DFT results

Q: What does DFT (r2SCAN) give for BaSrIn2O5 [P4/mmm]?
A: The cell volume V (Z = 1) is 140.0 Å³ and the volume per atom is 15.55 Å³.

Task: estimate the SevenNet-0 (machine-learned potential) result for tetragonal lead titanium oxide (remark: doubtful: it relaxed to a cell whose proportions differ from the given one's by over 8%).
Answer: cell volume V 71.31 Å³ and number of atoms in the cell 5

Task: estimate the LDA+U result for BaVO3 [Pm-3m].
Answer: cell volume V (5 atoms) 59.28 Å³

Q: What does HISS give for Ba2EuCaMg2 [I4/mmm] (remark: not the ground state)?
A: The cell volume V is 1071 Å³ and the number of atoms in the cell is 24.

Task: estimate the DFT (PBEsol) result for Ta₃NbAsP₃ [Cm, No. 8].
Answer: cell volume V 253.7 Å³ and number of formula units Z 2

Task: estimate the PBE+D3(BJ) result for NbWSe₂S₂ [Pm, No. 6].
Answer: cell volume V (6 atoms) 114.9 Å³

Task: estimate the DFT (LDA) result for rock-salt lead monoselenide.
Answer: cell volume V 216.3 Å³ and number of formula units Z 4

Q: What does DFT (PBEsol) give for LaPdInGa₂ [Imm2, No. 44]?
A: The cell volume V is 211.1 Å³ and the number of atoms in the cell is 10.

Q: What does DFT (r2SCAN) give for CsLaCdTe3 [Cmcm]?
A: The cell volume V is 984.7 Å³ and the number of atoms in the cell is 24.

Q: What does DFT (PBEsol) give for FeCo2Ni [P4/mmm]?
A: The cell volume V is 42.30 Å³ and the number of atoms in the cell is 4.

Q: What does PET-OMat-S (machine-learned potential) give for Zn₃SeTe₂ [Cc, No. 9]?
A: The cell volume V is 659.7 Å³ and the number of formula units Z is 4.

Task: estimate the DFT (PBE) result for A-type yttrium(III) oxide.
Answer: cell volume V 68.83 Å³, number of atoms in the cell 5 and volume per atom 13.77 Å³

Q: What does DFT (r2SCAN) give for Au₃TaS₄ [P-43m, No. 215]?
A: The cell volume V (Z = 1) is 208.8 Å³.

Task: estimate the DFT (r2SCAN) result for ZrGeO4 [I41/a].
Answer: cell volume V 251.5 Å³ and number of atoms in the cell 24

Task: estimate the DFT (PBEsol) result for WTeO6 [P4/mmm].
Answer: cell volume V (8 atoms) 108.9 Å³

Task: estimate the DFT (PBE) result for NiAl₂ [P-3m1, No. 164].
Answer: cell volume V 41.65 Å³ and number of formula units Z 1

Q: What does DFT (r2SCAN) give for Ru2GaAlGe [I4mm]?
A: The cell volume V is 137.8 Å³, the number of formula units Z is 2 and the volume per atom is 13.78 Å³.

Task: estimate the DFT (PBEsol) result for Ta₃Ir [Pm-3n, No. 223].
Answer: cell volume V (8 atoms) 133.8 Å³

Q: What does DFT (PBEsol) give for Zn₂Sn₂As₃P [C2, No. 5]?
A: The cell volume V is 388.6 Å³ and the number of atoms in the cell is 16.

Q: What does CAM-B3LYP+SOC give for K₂InCl₅ [C2, No. 5]?
A: The cell volume V is 574.9 Å³, the number of atoms in the cell is 16 and the volume per atom is 35.93 Å³.

Task: estimate the r2SCAN+rVV10 result for NiRhTe [P4/nmm].
Answer: cell volume V (Z = 2) 93.96 Å³

Task: estimate the DFT (r2SCAN) result for La₂Mg₁₆Ga [R3m, No. 160].
Answer: cell volume V (hexagonal axes) 1382 Å³ and number of formula units Z 3

Q: What does MACE-MPA-0 (machine-learned potential) give for Fe3Pt5Co2 [P2/m]?
A: The cell volume V is 138.9 Å³ and the number of atoms in the cell is 10.

Task: estimate the hybrid DFT (HSE06) result for ZrSi₂C₃ [Imm2, No. 44].
Answer: cell volume V (Z = 2) 144.8 Å³

Task: estimate the hybrid DFT (HSE06) result for Ca4LaYN4 [P2/m].
Answer: cell volume V 211.3 Å³ and number of formula units Z 1

Q: What does vdW-DF2 give for defect chalcopyrite zinc indium telluride?
A: The cell volume V (14 atoms) is 536.1 Å³.

Task: estimate the DFT (r2SCAN) result for Ca₂Ru₃Ir₂B₄ [Fmmm, No. 69].
Answer: cell volume V (44 atoms) 607.6 Å³

Q: What does SevenNet-l3i5 (machine-learned potential) give for Mg₂Pb₂TeSSe₂ [P-1, No. 2]?
A: The cell volume V is 418.5 Å³ and the number of formula units Z is 2.

Q: What does DFT (r2SCAN) give for C14 HfAl₂?
A: The cell volume V (Z = 4) is 205.0 Å³.

Q: What does r2SCAN+U give for Ag₂CoF₄ [Pbca, No. 61]?
A: The cell volume V (28 atoms) is 381.6 Å³ and the volume per atom is 13.63 Å³.

Task: estimate the DFT (PBEsol) result for CrHf₄NbN₆ [P-3m1, No. 164].
Answer: cell volume V (12 atoms) 128.2 Å³ and volume per atom 10.68 Å³

Q: What does SevenNet-l3i5+D3(BJ) (machine-learned potential) give for LuSc₃C₂Cl₄ [Pm, No. 6]?
A: The cell volume V is 186.0 Å³ and the number of atoms in the cell is 10.